Computed values

Task: estimate the r2SCAN with HSE06 band edges result for the CdZnTe₂(001)/NiSi₂ interface (remark: this method failed a lab check: a barrier's change between two contacts on one III–V crystal; this method failed a lab check: a barrier's change between two nitrides or other such compounds on Si or Ge).
Answer: Schottky barrier Φn 0.685 eV and Schottky barrier Φp 0.792 eV

Q: What does r2SCAN with HSE06 band edges give for the CdS(0001)/ZrSi interface (remark: this method failed a lab check: a barrier's change between two contacts on one III–V crystal; this method failed a lab check: a barrier's change between two nitrides or other such compounds on Si or Ge)?
A: The Schottky barrier Φn is -0.05 eV and the Schottky barrier Φp is 2.21 eV.